Calculated properties

With DFT-LDA, we obtain for ordered Sn0.5Ge0.5 (P-6m2) (ε_[0001] = -3%, uniaxial) a volume of 27.6 Å³ per atom.